First-principles data

| formula | space group | method | reflectivity (450 nm) [%] | reflectivity (550 nm) [%] | reflectivity (633 nm) [%] | reflectivity (650 nm) [%] |
|---|---|---|---|---|---|---|
| BaSrMgAg | F4̄3m | r²SCAN | 54 | 45 | 30 | 30 |